Task: estimate the DFT-r2SCAN result for dilute B_Ge in L12 Mn3Ge.
Answer: E_sol at the solubility limit 2.24 eV, volume difference relative to the pure host -10.5 Å³ per solute atom and solute magnetic moment 0.1 μB

Q: What does DFT-r2SCAN give for Sc2AgAl (Fm-3m, No. 225)?
A: The mean Sc Bader volume is 12.4 Å^3, the mean Ag Bader volume is 27.1 Å^3 and the mean Al Bader volume is 27.9 Å^3.